Q: What does r2SCAN+SOC give for orthorhombic Co2Ni5Pt (space group Immm, no. 71)?
A: The orbital moment μ_L of Co for spins parallel to the c axis is 0.080 μB and the Pt orbital moment for magnetization along the a axis is 0.093 μB.

Task: estimate the r2SCAN+SOC result for trigonal Ti2Co4Al3 (space group P-3m1, no. 164).
Answer: Ti orbital moment for magnetization along the a axis -0.008 μB